Calculations on Rh6AgIn5 (space group #65) with r2SCAN yield a volume of the conventional unit cell of 390.0 Å³ and a number of formula units Z of 2.

Calculations on Mo2Ru3Ni (space group P3m1) with PET-OMat-S (machine-learned potential) yield a volume of the conventional unit cell of 84.15 Å³, a number of atoms in the cell of 6 and a volume per atom of 14.03 Å³.

Calculations on TlCl2Br (space group #8) with r2SCAN+D3(BJ) yield a volume of the conventional unit cell (Z = 4) of 478.6 Å³.

With MACE-MPA-0 (machine-learned potential), we obtain for Ru3Ir2Co2 (space group #166) a volume of the conventional unit cell (hexagonal axes) of 281.0 Å³ and a number of atoms in the cell of 21.

Calculations on Zr4CuZnGa2 (space group #166) with SevenNet-0 (machine-learned potential) yield a volume of the conventional unit cell (hexagonal axes, Z = 3) of 443.7 Å³.

Calculations on ZnCd3STe3 (space group P3m1) with N12 yield a volume of the conventional unit cell of 245.5 Å³ and a number of formula units Z of 1.

With PET-OMat-S+D3(BJ) (machine-learned potential), we obtain for CdZn2Se3 (space group #156) a volume of the conventional unit cell of 147.5 Å³ and a number of formula units Z of 1.

Calculations on RbNaCuBr4 (space group #2) with r2SCAN+U+rVV10 yield a volume of the conventional unit cell of 428.8 Å³ and a number of atoms in the cell of 14.

Calculations on Be2MnO3 (space group Cmc21) with r2SCAN+U+rVV10 yield a volume of the conventional unit cell (Z = 4) of 203.5 Å³.

With r2SCAN+D4, we obtain for InSbTe3 (space group R3m) a volume of the conventional unit cell (hexagonal axes, Z = 3) of 486.7 Å³.

Calculations on ordered Cd0.2Hg0.8S0.8Se0.2 (space group #44) with PBEsol yield a volume of the conventional unit cell of 520.9 Å³, a number of atoms in the cell of 20 and a volume per atom of 26.04 Å³.

Calculations on Mg4PbSiO8 (space group #156) with PBEsol yield a volume of the conventional unit cell of 162.1 Å³ and a number of formula units Z of 1.

With PET-MAD-S 1.6 (machine-learned potential), we obtain for SrGeS3 (space group #160) a volume of the conventional unit cell (hexagonal axes, 15 atoms) of 334.3 Å³.

With AM05, we obtain for Ca3Cu2 (space group #71) a volume of the conventional unit cell (Z = 2) of 265.3 Å³.

Calculations on AuCd2SnBi (space group P3m1) with PBEsol yield a volume of the conventional unit cell of 128.0 Å³ and a number of atoms in the cell of 5.

With SevenNet-l3i5 (machine-learned potential), we obtain for A-gadolinia a volume of the conventional unit cell (Z = 1) of 72.52 Å³.

With r2SCAN, we obtain for WMo3N6 (space group #12) a volume of the conventional unit cell of 860.8 Å³ and a number of formula units Z of 8.

Calculations on ordered LiIn0.5Al0.5STe0.5Se0.5 (space group #1) with PBEsol yield a volume of the conventional unit cell of 576.5 Å³, a number of atoms in the cell of 24 and a volume per atom of 24.02 Å³.

With r2SCAN, we obtain for K2Zn2O3 (space group #14) a volume of the conventional unit cell of 207.1 Å³ and a number of formula units Z of 2.

With rev-vdW-DF2, we obtain for Ta2WZrSe8 (space group #187) a volume of the conventional unit cell (Z = 1) of 270.1 Å³.

Calculations on YCuTe2 (space group P-3m1) with r2SCAN yield a volume of the conventional unit cell of 225.6 Å³ and a number of atoms in the cell of 8.

With HSE06+D3(BJ), we obtain for Sb (space group C2/m) a volume of the conventional unit cell of 114.8 Å³ and a number of atoms in the cell of 4.

With r2SCAN+rVV10, we obtain for Ba2Mg3O5 (space group Cmc21) a volume of the conventional unit cell (160 atoms) of 2296 Å³.

Calculations on NbIrLi (space group P-62m) with PBEsol yield a volume of the conventional unit cell of 130.2 Å³ and a number of atoms in the cell of 9.